Calculated properties

TiSn2V2S6 in C2/m by r2SCAN meta-GGA → total spin moment 0.00 μB per formula unit
MnRuP4 in P2/m by DFT-LDA (remark: another spin order may be lower) → total magnetic moment per formula unit 0.94 μB
HfTe5 in Cmcm by vdW-DF3-opt2 → total spin moment 0.00 μB per formula unit
Ba3Si6O12N2 in P-3 by r²SCAN+rVV10 → magnetic moment per formula unit 0.00 μB